Computed values

LDA predicts that hexagonal S2 Sn1 in P6_3/mmc has a conventional cell volume (6 atoms) of 123.8 Å³.
HSE06 gives orthorhombic Pt2 Ta1 in Immm a unit cell volume of 94.13 Å³ and a number of atoms in the cell of 6.
r2SCAN predicts that PdFe8Pt3 in P2/m has a cell volume (Z = 1) of 160.5 Å³.
PET-OMat-S (machine-learned potential) gives rhombohedral Ge1 Li2 S6 W1 in R3 a cell volume V (hexagonal axes, 30 atoms) of 603.7 Å³ and a volume per atom of 20.12 Å³.
LDA predicts that tetragonal Ga4 Ge2 La1 Rh1 in P4/mmm has a cell volume (Z = 1) of 145.9 Å³ and a volume per atom of 18.23 Å³.
PW91 predicts that trigonal Al2 As1 In1 Sb2 in P3m1 has a unit cell volume (Z = 1) of 181.0 Å³ and a volume per atom of 30.17 Å³.
MS-B86bl predicts that monoclinic Cd2 Mg3 Se3 Te3 Zn1 in Cm has a conventional cell volume (Z = 2) of 726.2 Å³.
PBE predicts that trigonal Ce1 O1 Te1 in P3m1 has a unit cell volume of 228.9 Å³ and a number of atoms in the cell of 9.